Computed values

Ni2Pd3 (P-3m1, no. 164), double counting: fixed, bands: r2scan, kelvin: 600 | r2SCAN+DMFT at 600 K with a fixed double counting | magnetic ions' share of the states at the poorer edge of the gap by DMFT, taken as 0 if there is no gap or a wide band sets it 0.00 % | electronic heat capacity coefficient by DMFT 75.5 mJ/(mol K²)
Ti3VFe4Sb4 (P-43m, no. 215), double counting: fixed, bands: pbesol, kelvin: 600 | PBEsol+DMFT at 600 K with a fixed double counting | magnetic ions' share of the states at the poorer edge of the gap by DMFT, taken as 0 if there is no gap or a wide band sets it 0.00 % | electronic heat capacity coefficient by DMFT 104 mJ/(mol K²)
NbV5C3 (C2/m, no. 12) | r2SCAN+DMFT at 600 K with a fixed double counting | magnetic ions' share of the states at the poorer edge of the gap by DMFT, taken as 0 if there is no gap or a wide band sets it 0.00 % | electronic heat capacity coefficient by DMFT 16.2 mJ/(mol K²)
ZrTi3Mn8 (P3m1), double counting: fixed, bands: pbesol, kelvin: 600 | PBEsol+DMFT at 600 K with a fixed double counting | magnetic ions' share of the states at the poorer edge of the gap by DMFT, taken as 0 if there is no gap or a wide band sets it 0.00 % | electronic heat capacity coefficient by DMFT 56 mJ/(mol K²)
YFe4Al8 (I4/mmm, no. 139), double counting: fixed, bands: r2scan, kelvin: 600 | r2SCAN+DMFT at 600 K with a fixed double counting | magnetic ions' share of the states at the poorer edge of the gap by DMFT, taken as 0 if there is no gap or a wide band sets it 0.00 % | electronic heat capacity coefficient by DMFT 113 mJ/(mol K²)
Rb7Ag8F24 (Pm-3m, no. 221), double counting: following, kelvin: 600 | PBEsol+DMFT at 600 K | magnetic ions' share of the states at the poorer edge of the gap by DMFT, taken as 0 if there is no gap or a wide band sets it 0.00 % | electronic heat capacity coefficient by DMFT 101 mJ/(mol K²)
ScVGe (I4/mmm, no. 139), double counting: fixed, bands: pbesol, kelvin: 600 | PBEsol+DMFT at 600 K with a fixed double counting | magnetic ions' share of the states at the poorer edge of the gap by DMFT, taken as 0 if there is no gap or a wide band sets it 0.00 % | electronic heat capacity coefficient by DMFT 14.1 mJ/(mol K²)
NiSi2 (Fm-3m, no. 225) | PBEsol+DMFT at 600 K with a fixed double counting | magnetic ions' share of the states at the poorer edge of the gap by DMFT, taken as 0 if there is no gap or a wide band sets it 0.00 % | electronic heat capacity coefficient by DMFT 2.13 mJ/(mol K²)
SnV2O6 (P-31m, no. 162) | PBEsol+DMFT at 600 K | magnetic ions' share of the states at the poorer edge of the gap by DMFT, taken as 0 if there is no gap or a wide band sets it 0.00 % | electronic heat capacity coefficient by DMFT 55.8 mJ/(mol K²)
Cr3Zn2N (P4_132, no. 213), double counting: fixed, bands: pbesol, kelvin: 600 | PBEsol+DMFT at 600 K with a fixed double counting | magnetic ions' share of the states at the poorer edge of the gap by DMFT, taken as 0 if there is no gap or a wide band sets it 0.00 % | electronic heat capacity coefficient by DMFT 24.6 mJ/(mol K²)
TbTiSi (P4/nmm, no. 129) | r2SCAN+DMFT at 600 K with a fixed double counting (remark: 4f levels left out) | magnetic ions' share of the states at the poorer edge of the gap by DMFT, taken as 0 if there is no gap or a wide band sets it 0.00 % | electronic heat capacity coefficient by DMFT 10.29 mJ/(mol K²)
ZrNiSb (Pnma, no. 62) | PBEsol+DMFT at 600 K with a fixed double counting | magnetic ions' share of the states at the poorer edge of the gap by DMFT, taken as 0 if there is no gap or a wide band sets it 0.00 % | electronic heat capacity coefficient by DMFT 3.99 mJ/(mol K²)
Ti2Ge (I4/mcm, no. 140), double counting: fixed, bands: r2scan, kelvin: 600 | r2SCAN+DMFT at 600 K with a fixed double counting | magnetic ions' share of the states at the poorer edge of the gap by DMFT, taken as 0 if there is no gap or a wide band sets it 0.00 % | electronic heat capacity coefficient by DMFT 3.57 mJ/(mol K²)
VNiSi (Pnma, no. 62), double counting: fixed, bands: pbesol, kelvin: 600 | PBEsol+DMFT at 600 K with a fixed double counting | magnetic ions' share of the states at the poorer edge of the gap by DMFT, taken as 0 if there is no gap or a wide band sets it 0.00 % | electronic heat capacity coefficient by DMFT 8.7 mJ/(mol K²)
NbV5AuSn (Pmm2, no. 25), double counting: fixed, bands: r2scan, kelvin: 600 | r2SCAN+DMFT at 600 K with a fixed double counting | magnetic ions' share of the states at the poorer edge of the gap by DMFT, taken as 0 if there is no gap or a wide band sets it 0.00 % | electronic heat capacity coefficient by DMFT 53.6 mJ/(mol K²)
V15WFe32Al16 (Im-3m, no. 229), double counting: fixed, bands: r2scan, kelvin: 600 | r2SCAN+DMFT at 600 K with a fixed double counting | magnetic ions' share of the states at the poorer edge of the gap by DMFT, taken as 0 if there is no gap or a wide band sets it 0.00 % | electronic heat capacity coefficient by DMFT 26 mJ/(mol K²)
Ti5Si2C3 (R-3m) | r2SCAN+DMFT at 600 K with a fixed double counting | magnetic ions' share of the states at the poorer edge of the gap by DMFT, taken as 0 if there is no gap or a wide band sets it 0.00 % | electronic heat capacity coefficient by DMFT 6.43 mJ/(mol K²)
Ti2SiC (P63/mmc) | r2SCAN+DMFT at 600 K with a fixed double counting | magnetic ions' share of the states at the poorer edge of the gap by DMFT, taken as 0 if there is no gap or a wide band sets it 0.00 % | electronic heat capacity coefficient by DMFT 4.48 mJ/(mol K²)
Ti4Mn (P2_13, no. 198), double counting: fixed, bands: r2scan, kelvin: 600 | r2SCAN+DMFT at 600 K with a fixed double counting | magnetic ions' share of the states at the poorer edge of the gap by DMFT, taken as 0 if there is no gap or a wide band sets it 0.00 % | electronic heat capacity coefficient by DMFT 26.0 mJ/(mol K²)
Hf2Ta2C3 (R-3m, no. 166), double counting: fixed, bands: pbesol, kelvin: 600 | PBEsol+DMFT at 600 K with a fixed double counting | magnetic ions' share of the states at the poorer edge of the gap by DMFT, taken as 0 if there is no gap or a wide band sets it 0.00 % | electronic heat capacity coefficient by DMFT 3.92 mJ/(mol K²)
Ti2NbZn (I4/mmm) | PBEsol+DMFT at 600 K with a fixed double counting | magnetic ions' share of the states at the poorer edge of the gap by DMFT, taken as 0 if there is no gap or a wide band sets it 0.00 % | electronic heat capacity coefficient by DMFT 13.52 mJ/(mol K²)
Hf2V3FeC2 (P4mm, no. 99), double counting: fixed, bands: pbesol, kelvin: 600 | PBEsol+DMFT at 600 K with a fixed double counting | magnetic ions' share of the states at the poorer edge of the gap by DMFT, taken as 0 if there is no gap or a wide band sets it 0.00 % | electronic heat capacity coefficient by DMFT 20.8 mJ/(mol K²)
YNiAl5 (P4/mmm, no. 123) | r2SCAN+DMFT at 600 K with a fixed double counting | magnetic ions' share of the states at the poorer edge of the gap by DMFT, taken as 0 if there is no gap or a wide band sets it 0.00 % | electronic heat capacity coefficient by DMFT 4.2 mJ/(mol K²)
Co2Ti3N3 (I4/mmm, no. 139), double counting: fixed, bands: r2scan, kelvin: 600 | r2SCAN+DMFT at 600 K with a fixed double counting | magnetic ions' share of the states at the poorer edge of the gap by DMFT, taken as 0 if there is no gap or a wide band sets it 0.00 % | electronic heat capacity coefficient by DMFT 118.4 mJ/(mol K²)